Computed values

compound, symmetry, method, remark, result
YLaSe3, Pnma, r²SCAN+rVV10, -, cell volume V 524.2 Å³; number of formula units Z 4
InCuY4, P21/m, GGA-PBEsol, -, unit cell volume (12 atoms) 309.7 Å³
La2SSe2, Cmcm, GGA-PBEsol, -, unit cell volume (20 atoms) 552.8 Å³; volume per atom 27.64 Å³
AlGaN2H4, P3m1, r²SCAN+D4, -, unit-cell volume 79.04 Å³; number of atoms in the cell 8; volume per atom 9.880 Å³
hcp Ar, P63/mmc, r²SCAN+D3(BJ), doubtful: two programs disagree under rVV10, unit cell volume (2 atoms) 74.26 Å³; volume per atom 37.13 Å³
TiLi2Cs2Te4, C222, MACE-MPA-0 (machine-learned potential), -, unit cell volume 692.8 Å³; number of formula units Z 2
TlKBr2, P-3m1, RPBE, -, unit-cell volume 169.3 Å³; number of formula units Z 1; volume per atom 42.32 Å³
K2InBiI5Br, P1, r²SCAN, -, unit cell volume 459.1 Å³; number of atoms in the cell 10; volume per atom 45.91 Å³
AlAg2BS4, I-4, r²SCAN, -, unit cell volume 298.2 Å³; number of atoms in the cell 16; volume per atom 18.64 Å³
TiTe, P63/mmc, r²SCAN, -, unit cell volume 92.72 Å³; number of atoms in the cell 4; volume per atom 23.18 Å³
Pd4SeO3, I-42m, LDA, -, unit cell volume 223.2 Å³; number of formula units Z 2
rock-salt ScN, -, WC, -, unit cell volume (8 atoms) 89.44 Å³
B2 TiNi, Pm-3m, GGA-PBE, -, unit cell volume 27.22 Å³; number of formula units Z 1; volume per atom 13.61 Å³
HfCr3Al2C2, P3m1, GGA-PBEsol, -, cell volume 96.53 Å³; number of formula units Z 1
Nb2ZrHfO8, C222, GGA-PBE, -, unit cell volume 332.6 Å³; number of formula units Z 2
BeCdSn2As4, I-42m, HSE06, -, cell volume V 399.2 Å³; number of atoms in the cell 16; volume per atom 24.95 Å³
Pt3Co3Ru3VTa2, P-1, PET-OMat-S (machine-learned potential), -, conventional cell volume 166.8 Å³; number of formula units Z 1; volume per atom 13.90 Å³
AlTaZrC, P63mc, PET-MAD-S 1.6 (machine-learned potential), -, volume of the unit cell 125.4 Å³; number of atoms in the cell 8; volume per atom 15.67 Å³
Bi2CaTeSe3, Pnma, r²SCAN, -, unit cell volume (Z = 4) 848.1 Å³
Nb7TaN8, P-6m2, r²SCAN+D3(BJ)+SOC, -, unit cell volume 168.5 Å³; number of formula units Z 1
ZnCd2S2Se, Cmc21, MACE-MPA-0 (machine-learned potential), -, unit cell volume (Z = 4) 607.9 Å³; volume per atom 25.33 Å³
AlInZnS4, I-4, r²SCAN, -, unit cell volume 317.9 Å³; number of atoms in the cell 14; volume per atom 22.71 Å³
Sc6TeSe, Amm2, SevenNet-l3i5 (machine-learned potential), -, unit cell volume 368.0 Å³; number of formula units Z 2
In2SnTe, I-42d, r²SCAN+rVV10, -, volume of the unit cell 573.9 Å³; number of formula units Z 4; volume per atom 35.87 Å³
Si5GeN8, R-3m, GGA-PBEsol, -, "unit cell volume (hexagonal axes, 42 atoms) 360.1 Å³; volume per atom 8.574 Å³"
MnI2·2H2O, C2/m, r²SCAN, -, cell volume (Z = 2) 326.3 Å³
ScAlO3, R32, MACE-MPA-0 (machine-learned potential), -, unit cell volume (hexagonal axes) 309.8 Å³; number of formula units Z 6; volume per atom 10.33 Å³
face-centered cubic Cu, -, WC, -, cell volume V 44.91 Å³; number of atoms in the cell 4; volume per atom 11.23 Å³
Ga4PBi3, R3m, PET-MAD-S 1.6 (machine-learned potential), -, "volume of the unit cell (hexagonal axes, 24 atoms) 697.0 Å³"
Zr5PbBa4O15, Cmmm, MACE-MPA-0 (machine-learned potential), -, conventional cell volume (50 atoms) 766.1 Å³
Ag2InAl2, P4/mbm, r²SCAN, -, unit cell volume (10 atoms) 189.1 Å³; volume per atom 18.91 Å³
Cd2In3Sn3O12, R3, r²SCAN, -, volume of the conventional unit cell (hexagonal axes) 777.6 Å³; number of formula units Z 3